Computed values

r²SCAN+rVV10 gives ZnSrGe (P6_3/mmc) a −ε_1/ε_2 at 633 nm of 0.00, a reflectivity at 633 nm of 54 %, a T_vis (daylight, 10 nm thick film) of 21 % and a reflectance contrast between polarisations at 633 nm of 10 points.
r2SCAN predicts that Ni3CoP12 (R-3) has a −ε_1/ε_2 at 633 nm of 0.00, a reflectivity at 633 nm of 44 %, a T_vis (daylight, 10 nm thick film) of 20 %, a reflectance contrast between polarisations at 633 nm of 1 points, an E_p,mid/E_p,max of the three principal plasma energies of 0.89 and a mean imaginary relative permittivity ε″ due to interband transitions in the 800–2500 nm range of 16.5.
r2SCAN gives BaCdGe (P63/mmc) a −ε_1/ε_2 at 633 nm of 0.08, a reflectivity at 633 nm of 50 % and a T_vis (daylight, 10 nm thick film) of 37 %.
r²SCAN+rVV10 predicts that Y3AlC (Pm-3m) has a −ε_1/ε_2 at 633 nm of 0.00, a reflectivity at 633 nm of 43 %, a T_vis (daylight, 10 nm thick film) of 25 %, a reflectance contrast between polarisations at 633 nm of 0 points, a mean imaginary relative permittivity ε″ due to interband transitions in the 800–2500 nm range of 17.5 and a spectrally averaged (700–1350 nm) volume-normalised absorption of a small nanosphere in water of 4.9 μm² per μm³.
r2SCAN gives PtHfSi (Pnma) a −ε_1/ε_2 at 633 nm of 0.00, a reflectivity at 633 nm of 53 % and a T_vis (daylight, 10 nm thick film) of 21 %.